First-principles data

r2SCAN+U+rVV10 run on I6MnRbSb in P312 finished: hole mass (in the ab plane) = 10 m_e, hole mass (along c) = 8.1 m_e
r2SCAN run on Ag2La2O5 in C2/m, at a pressure of 4 GPa finished: lowest optical phonon at the zone centre (negative if imaginary) = 68.76 cm⁻¹
r2SCAN run on HfTi2Pd4Sb4 in I-42m, at 300 K finished: lattice thermal conductivity = 8.3 W/(m K), isotopically pure lattice thermal conductivity = 8.4 W/(m K), lattice thermal conductivity in 100 nm grains = 4.0 W/(m K), lattice thermal diffusivity = 4.6 mm²/s, isochoric heat capacity = 1.82 MJ/(m³ K), heat capacity weighted anharmonic linewidth percent of frequency = 0.56
r2SCAN run on a-Co0.44Fe0.33B0.23 (remark: a learned potential made the glass; this method failed its lab check) finished: vibrational thermal conductivity at 300 K = 0.92 W/(m K)
r2SCAN run on BiCu2Y5 in I4/mcm finished: spin polarisation of the current, negative for the minority spin = 0.00 %, lowest plasma frequency of any direction = 1.95 eV, highest plasma frequency of any direction = 2.37 eV, resistivity times mean free path = 25.3 10⁻¹⁶ Ω m², resistivity times mean free path, along the best axis = 21.2 10⁻¹⁶ Ω m², resistivity times mean free path, along the worst axis = 28.1 10⁻¹⁶ Ω m²
r2SCAN+rVV10 with HSE06 band edges run on β-WP2 (010) deposited on cubic MgSe2 (100) (remark: this method failed a lab check: a barrier's change between two metals on one substrate) finished: electron barrier = 1.77 eV, hole barrier = 0.89 eV
r2SCAN run on BrLuMoO4 in P-1 finished: mean Bader charge (Lu) = 2.26 e, mean Bader charge (Mo) = 2.78 e, mean Bader charge (O) = -1.08 e, mean Bader charge (Br) = -0.70 e
r2SCAN run on La2Mg4CoRh in Amm2 finished: mean spins with what they induce (Co) = 1.45 μB
r2SCAN+rVV10 run on Cs2GdHoSe4 in P-3m1 finished: hole mass (in the ab plane) = 0.65 m_e
HISS run on NScZr in P3m1 finished: density of states within about 0.4 eV of the Fermi level = 0.477 states/eV per atom
r2SCAN+rVV10 run on B2CI5La4 in C2/m finished: volume = 32.1 Å³/atom
r2SCAN+U run on Mg2MoO4 in P4122, T = 600 K finished: lattice thermal conductivity (a) = 7.1 W/(m K), lattice thermal conductivity (b) = 7.1 W/(m K), lattice thermal conductivity (c) = 6.6 W/(m K)
r2SCAN with spin–orbit coupling run on GeO5SrZr in C2/c, holes finished: highest power factor over relaxation time (300 K) = 33 ×10¹⁰ W/(m K² s), highest power factor over relaxation time (600 K) = 39 ×10¹⁰ W/(m K² s), highest power factor over relaxation time (900 K) = 39 ×10¹⁰ W/(m K² s)
r2SCAN+rVV10 run on NbNi2SeTe2 in P21/m finished: colour CIELAB (L*) = 72, colour CIELAB (a*) = -1, colour CIELAB (b*) = -2, colour CIELAB (C*) = 2
r2SCAN run on BaCu3P3 in Pm-3n (remark: metallic, and in good metals electrons carry most of the heat) finished: bulk over shear modulus = 3.94, longitudinal sound speed = 4.69 km/s, transverse sound speed = 2.04 km/s, mean sound speed = 2.31 km/s, Debye temperature = 258 K, minimum lattice thermal conductivity = 0.69 W/(m K)
r2SCAN+rVV10 run on MgRb2Sb2Tl in Ibam finished: states at the Fermi level = 0.14 per eV per atom
HSE12s run on BeCdSe2 in Pna21, (100) face, 13.5 Å thick film finished: calculated smallest direct gap = 2.938 eV
r2SCAN run on CCa2Ge2Os2 in C2/m finished: electrons per atom (filled shells, C 2p) = 3.3, band centre from the Fermi level (filled shells, C 2p) = -4.48 eV
r2SCAN run on Al2La9N8Sr in P4mm finished: volume = 20.5 Å³/atom
r2SCAN+rVV10 run on CuC2NH2Br in P-1 finished: mean Bader charge (Cu) = 0.57 e, mean Bader charge (C) = 0.53 e, mean Bader charge (N) = -1.30 e, mean Bader charge (H) = 0.11 e, mean Bader charge (Br) = -0.56 e
r2SCAN run on IrMn2Ni in I-4m2 finished: permittivity at 633 nm (ε1) = -3.6, permittivity at 633 nm (ε2) = 36
r2SCAN run on AuY2 in Pnma finished: states at the Fermi level = 0.84 per eV per atom
r2SCAN+rVV10 run on C28H20Cl2F10P2Pt in P-1 finished: field gradient Vzz (P) = -7.79 ×10²¹ V/m², field gradient's asymmetry (P) = 0.85, field gradient Vzz (Cl) = 24.8 ×10²¹ V/m², field gradient's asymmetry (Cl) = 0.09, quadrupole coupling size (Cl) = 49.0 MHz, highest NQR line (Cl) = 24.5 MHz
r2SCAN run on C2Ga2NbZr3 in P3m1, neutral C vacancy (next to 6 Zr), supercell of 32 atoms finished: density of states within about 0.4 eV of the Fermi level = 0.400 states/eV per atom